Calculations on Ta5Ru3 (space group Cmmm, #65) with r2SCAN yield a formation energy relative to the convex hull of 14 meV/atom, an atomization energy per atom of 7.69 eV per atom, a DOS at EF of 0.50 per eV per atom, an unenhanced Sommerfeld coefficient γ of 9.44 mJ/(mol K²), a mass density of 15.53 g cm⁻³ and an E_form (SOC) of -0.365 eV per atom.

With r2SCAN, we obtain for NbFe2Ni (space group P4/mmm, #123) a formation energy relative to the convex hull of 133 meV/atom, an atomization energy per atom of 5.08 eV per atom, a DOS at EF of 0.47 per eV per atom, an unenhanced Sommerfeld coefficient γ of 4.48 mJ/(mol K²) and a mass density of 8.71 g cm⁻³.

With r2SCAN, we obtain for ScTaNi4Al2 (space group P4/mmm, #123) a formation energy relative to the convex hull of 0.0 meV/atom, an atomization energy per atom of 5.30 eV per atom, a DOS at EF of 0.63 per eV per atom, an unenhanced Sommerfeld coefficient γ of 11.84 mJ/(mol K²), a mass density of 7.98 g cm⁻³ and an E_form (SOC) of -0.574 eV per atom.

With r2SCAN, we obtain for Y2Ni4CuGe3 (space group P-4m2, #115) a formation energy relative to the convex hull of 6 meV/atom, an atomization energy per atom of 4.85 eV per atom, a DOS at EF of 0.64 per eV per atom, an unenhanced Sommerfeld coefficient γ of 15.0 mJ/(mol K²) and a mass density of 7.42 g cm⁻³.

Calculations on Ti2CoB2 (space group P4/mbm) with r2SCAN yield a formation energy relative to the convex hull of 45 meV/atom, an atomization energy per atom of 6.08 eV per atom, a DOS at EF of 0.39 per eV per atom, an unenhanced Sommerfeld coefficient γ of 4.60 mJ/(mol K²) and a mass density of 5.63 g cm⁻³.

Calculations on ZrMnPd6 (space group P4/mmm, #123) with r2SCAN yield a formation energy relative to the convex hull of 1 meV/atom, an atomization energy per atom of 4.81 eV per atom, a DOS at EF of 0.61 per eV per atom, an unenhanced Sommerfeld coefficient γ of 11.44 mJ/(mol K²) and a mass density of 10.53 g cm⁻³.

With r2SCAN, we obtain for CrFeIr2 (space group P4/mmm) a formation energy relative to the convex hull of 0.0 meV/atom, an atomization energy per atom of 5.84 eV per atom, a DOS at EF of 0.49 per eV per atom, an unenhanced Sommerfeld coefficient γ of 4.60 mJ/(mol K²), a mass density of 15.25 g cm⁻³ and an E_form (SOC) of -0.242 eV per atom.

With r2SCAN, we obtain for V3CrPd12 (space group P4/mmm, #123) a formation energy relative to the convex hull of 0.0 meV/atom, an atomization energy per atom of 4.42 eV per atom, a DOS at EF of 0.89 per eV per atom, an unenhanced Sommerfeld coefficient γ of 33.6 mJ/(mol K²) and a mass density of 10.5 g cm⁻³.